First-principles data

* K2USnSe4 [P2/m, No. 10]: r2SCAN+rVV10 mean Bader effective charge QB of K 0.80 e, mean Bader effective charge QB of U 1.96 e, mean Bader effective charge QB of Sn 0.97 e, mean Bader effective charge QB of Se -1.13 e
* Y6Ni2Ge [Immm, No. 71]: r2SCAN meta-GGA mean Bader effective charge QB of Y 1.10 e, mean Bader effective charge QB of Ni -2.10 e, mean Bader effective charge QB of Ge -2.37 e
* C4H12N6NiS2 [P21/c]: r2SCAN+rVV10 mean Bader effective charge QB of Ni 0.72 e, mean Bader effective charge QB of C 0.73 e, mean Bader effective charge QB of N -1.00 e, mean Bader effective charge QB of H 0.25 e, mean Bader effective charge QB of S -0.29 e
* ReH7C2O5 [P-1, No. 2]: r2SCAN+rVV10 mean Bader effective charge QB of Re 3.00 e, mean Bader effective charge QB of H 0.15 e, mean Bader effective charge QB of C 0.40 e, mean Bader effective charge QB of O -0.98 e
* CaCu2F8 [I422, No. 97]: r2SCAN meta-GGA mean Bader effective charge QB of Ca 1.72 e, mean Bader effective charge QB of Cu 1.60 e, mean Bader effective charge QB of F -0.62 e
* LiCa3OsO6 [R-3c, No. 167]: r2SCAN meta-GGA mean Bader effective charge QB of Li 0.90 e, mean Bader effective charge QB of Ca 1.58 e, mean Bader effective charge QB of Os 2.23 e, mean Bader effective charge QB of O -1.31 e
* KPb2BiCl8 [P2/m]: r2SCAN+rVV10 mean Bader effective charge QB of K 0.86 e, mean Bader effective charge QB of Pb 1.36 e, mean Bader effective charge QB of Bi 1.78 e, mean Bader effective charge QB of Cl -0.67 e
* W3Ir5 [Cmmm, No. 65]: r2SCAN meta-GGA mean Bader effective charge QB of W 1.04 e, mean Bader effective charge QB of Ir -0.62 e
* Zn4In2Ga5 [C2/m, No. 12]: r2SCAN meta-GGA mean Bader effective charge QB of Zn -0.06 e, mean Bader effective charge QB of In 0.22 e, mean Bader effective charge QB of Ga -0.04 e